Computed values

orthorhombic Mg2Si5O12 [I222]; r2SCAN, harmonic; band-edge frequency ratio f_upper/f_lower of the first phononic bandgap calculated with r2SCAN (1 if no gap exists): 1.22; r2SCAN ZPE: 98.3 meV per atom; phonon entropy at 298 K calculated with r2SCAN: 289 J/(mol K)
orthorhombic As2SeS2 [Pmn2_1]; r2SCAN+rVV10, harmonic; band-edge frequency ratio f_upper/f_lower of the first phononic bandgap calculated with r2SCAN (1 if no gap exists): 1.15; r2SCAN ZPE: 35.2 meV per atom; phonon entropy at 298 K calculated with r2SCAN: 169.5 J/(mol K)
orthorhombic PbLiI3 [Cmc2_1]; r2SCAN+rVV10, harmonic; band-edge frequency ratio f_upper/f_lower of the first phononic bandgap calculated with r2SCAN (1 if no gap exists): 1.9; r2SCAN ZPE: 19.2 meV per atom; phonon entropy at 298 K calculated with r2SCAN: 256.5 J/(mol K)
monoclinic Cu4CaP2 [P2_1/c]; r2SCAN, harmonic; band-edge frequency ratio f_upper/f_lower of the first phononic bandgap calculated with r2SCAN (1 if no gap exists): 1.09; r2SCAN ZPE: 33.2 meV per atom; phonon entropy at 298 K calculated with r2SCAN: 231.0 J/(mol K)
tetragonal Ru2Ba3O7 [I4/mmm]; r2SCAN, harmonic; band-edge frequency ratio f_upper/f_lower of the first phononic bandgap calculated with r2SCAN (1 if no gap exists): 1.03; r2SCAN ZPE: 49.9 meV per atom; phonon entropy at 298 K calculated with r2SCAN: 295 J/(mol K)
orthorhombic LiB2C5N [Pnma]; r2SCAN+rVV10, harmonic; band-edge frequency ratio f_upper/f_lower of the first phononic bandgap calculated with r2SCAN (1 if no gap exists): 1; r2SCAN ZPE: 149.3 meV per atom; phonon entropy at 298 K calculated with r2SCAN: 66.6 J/(mol K)
CoNi4Be8 [R-3m]; r2SCAN, harmonic; band-edge frequency ratio f_upper/f_lower of the first phononic bandgap calculated with r2SCAN (1 if no gap exists): 1.02; r2SCAN ZPE: 71.4 meV per atom; phonon entropy at 298 K calculated with r2SCAN: 207 J/(mol K); harmonic vibrational heat capacity per unit volume at 298 K calculated with r2SCAN: 3.62 MJ/(m³·K)
orthorhombic Ta2Ba2O7 [Cmcm]; r2SCAN, harmonic; band-edge frequency ratio f_upper/f_lower of the first phononic bandgap calculated with r2SCAN (1 if no gap exists): 1.04; r2SCAN ZPE: 59.3 meV per atom; phonon entropy at 298 K calculated with r2SCAN: 258 J/(mol K)
cubic perovskite MnSrO3; harmonic phonons (r2SCAN, with PBEsol+U's Born charges); band-edge frequency ratio f_upper/f_lower of the first phononic bandgap calculated with r2SCAN (1 if no gap exists): 1.19; r2SCAN ZPE: 61.1 meV per atom; phonon entropy at 298 K calculated with r2SCAN: 99.5 J/(mol K); harmonic phonon specific heat Cph at 298 K using the r2SCAN functional: 99.5 J/(mol K); frequency of the octahedral tilting phonon from r2SCAN (imaginary values given as negative): 63 cm⁻¹
cubic TaBaO3 [Pm-3m]; r2SCAN, harmonic; band-edge frequency ratio f_upper/f_lower of the first phononic bandgap calculated with r2SCAN (1 if no gap exists): 1.18; r2SCAN ZPE: 56.9 meV per atom; phonon entropy at 298 K calculated with r2SCAN: 113.5 J/(mol K)
cubic ZnBa [Pm-3m]; r2SCAN, harmonic; band-edge frequency ratio f_upper/f_lower of the first phononic bandgap calculated with r2SCAN (1 if no gap exists): 1; r2SCAN ZPE: 12.8 meV per atom; phonon entropy at 298 K calculated with r2SCAN: 107.2 J/(mol K)
orthorhombic Sc3Se4 [Cmmm]; r2SCAN, harmonic; band-edge frequency ratio f_upper/f_lower of the first phononic bandgap calculated with r2SCAN (1 if no gap exists): 1; r2SCAN ZPE: 31.1 meV per atom; phonon entropy at 298 K calculated with r2SCAN: 229.6 J/(mol K)
A15 Nb3Sb; r2SCAN, harmonic; band-edge frequency ratio f_upper/f_lower of the first phononic bandgap calculated with r2SCAN (1 if no gap exists): 1; r2SCAN ZPE: 31.7 meV per atom; phonon entropy at 298 K calculated with r2SCAN: 126.4 J/(mol K)
chalcopyrite ZnSiN2; r2SCAN, harmonic; band-edge frequency ratio f_upper/f_lower of the first phononic bandgap calculated with r2SCAN (1 if no gap exists): 1.06; r2SCAN ZPE: 93.5 meV per atom; phonon entropy at 298 K calculated with r2SCAN: 53.6 J/(mol K)
tetragonal InCu2O4 [I4_1/a]; harmonic phonons (r2SCAN, with PBEsol+U's Born charges); band-edge frequency ratio f_upper/f_lower of the first phononic bandgap calculated with r2SCAN (1 if no gap exists): 1; r2SCAN ZPE: 65.4 meV per atom; phonon entropy at 298 K calculated with r2SCAN: 133.7 J/(mol K); harmonic phonon specific heat Cph at 298 K using the r2SCAN functional: 134.4 J/(mol K)
AgThNTe [P4/nmm]; r2SCAN, harmonic; band-edge frequency ratio f_upper/f_lower of the first phononic bandgap calculated with r2SCAN (1 if no gap exists): 1.72; r2SCAN ZPE: 34.2 meV per atom; phonon entropy at 298 K calculated with r2SCAN: 150.8 J/(mol K)
tetragonal Be2SiO4 [I-42d]; r2SCAN, harmonic; band-edge frequency ratio f_upper/f_lower of the first phononic bandgap calculated with r2SCAN (1 if no gap exists): 1; r2SCAN ZPE: 110.3 meV per atom; phonon entropy at 298 K calculated with r2SCAN: 60.2 J/(mol K); vs expt.: Be2SiO4 (phenacite, R-3): standard entropy = 15.4 cal/(mol K) (298 K)
Ni3Ge2 [P-6m2]; r2SCAN, harmonic; band-edge frequency ratio f_upper/f_lower of the first phononic bandgap calculated with r2SCAN (1 if no gap exists): 1; r2SCAN ZPE: 32.9 meV per atom; phonon entropy at 298 K calculated with r2SCAN: 164.5 J/(mol K)
cubic PbGe7 [P-43m]; r2SCAN, harmonic; band-edge frequency ratio f_upper/f_lower of the first phononic bandgap calculated with r2SCAN (1 if no gap exists): 1; r2SCAN ZPE: 31.2 meV per atom; phonon entropy at 298 K calculated with r2SCAN: 279.2 J/(mol K)
orthorhombic BeGeN2 [Pna2_1]; r2SCAN, harmonic; band-edge frequency ratio f_upper/f_lower of the first phononic bandgap calculated with r2SCAN (1 if no gap exists): 1.24; r2SCAN ZPE: 101.4 meV per atom; phonon entropy at 298 K calculated with r2SCAN: 40.8 J/(mol K)
Ho2Sn2O7 [Fd-3m], element: Ho; r2SCAN, harmonic; band-edge frequency ratio f_upper/f_lower of the first phononic bandgap calculated with r2SCAN (1 if no gap exists): 1.04; r2SCAN ZPE: 64.0 meV per atom; phonon entropy at 298 K calculated with r2SCAN: 230 J/(mol K); r2SCAN Ho-projected mean phonon frequency ⟨ω⟩: 119 cm⁻¹; average force constant of the Ho atoms from the r2SCAN meta-GGA: 181 N/m; r2SCAN rms vibrational amplitude of Ho per Cartesian direction at 0 K: 0.0324 Å
Ba2SrTeO6 [R-3]; r2SCAN, harmonic; band-edge frequency ratio f_upper/f_lower of the first phononic bandgap calculated with r2SCAN (1 if no gap exists): 1.04; r2SCAN ZPE: 55.0 meV per atom; phonon entropy at 298 K calculated with r2SCAN: 262 J/(mol K)
hexagonal CdHf3B4 [P-6m2]; r2SCAN, harmonic; band-edge frequency ratio f_upper/f_lower of the first phononic bandgap calculated with r2SCAN (1 if no gap exists): 2.22; r2SCAN ZPE: 70.7 meV per atom; phonon entropy at 298 K calculated with r2SCAN: 170.4 J/(mol K)
orthorhombic Sc3BO6 [Pnma]; r2SCAN, harmonic; band-edge frequency ratio f_upper/f_lower of the first phononic bandgap calculated with r2SCAN (1 if no gap exists): 1.06; r2SCAN ZPE: 83.5 meV per atom; phonon entropy at 298 K calculated with r2SCAN: 142 J/(mol K)